{"formula": "C12H14Cl4N4O2Pt", "sg": "P-1", "case": "at 1.5 GPa", "xc": "DFT-LDA", "remark": "doubtful", "orientationally averaged effective hole mass (harmonic average) [m_0]": 4.535}
{"formula": "Sc6In2C", "sg": "Fm-3m, No. 225", "xc": "DFT (r2SCAN)", "intensity reflection coefficient at 450 nm [%]": 42, "intensity reflection coefficient at 550 nm [%]": 43, "intensity reflection coefficient at 633 nm [%]": 53, "intensity reflection coefficient at 650 nm [%]": 54}
{"formula": "KAu(IO3)4", "sg": "P1, No. 1", "xc": "DFT (r2SCAN)", "stiffness coefficient c24 [GPa]": -0.1, "stiffness coefficient c25 [GPa]": 3.1, "stiffness coefficient c26 [GPa]": -1.7, "stiffness coefficient c34 [GPa]": 2.5, "stiffness coefficient c35 [GPa]": 1.5, "stiffness coefficient c36 [GPa]": -3.1}
{"formula": "SrCaMgAsP", "sg": "Cmc21, No. 36", "xc": "HSE06 with spin–orbit coupling", "Sa (undoped, 900 K) [uV/K]": -778, "Seebeck tensor component Sbb at 900 K without doping [uV/K]": -485, "intrinsic Seebeck coefficient along the c axis at 900 K [uV/K]": 358}